Calculated properties

* M-type TaLuO4: DFT-PBEsol volume of the conventional unit cell 282.2 Å³, number of atoms in the cell 24, volume per atom 11.76 Å³
* tetragonal PdPt4LiSb (P4/mmm): DFT-PBEsol unit cell volume (Z = 1) 113.0 Å³
* orthorhombic Cu4FeRu (Pmmm): DFT-PBEsol unit cell volume 70.84 Å³, number of formula units Z 1
* rhombohedral Al3InMg2O8 (R-3m): DFT-PBEsol unit cell volume (hexagonal axes) 434.2 Å³, number of formula units Z 3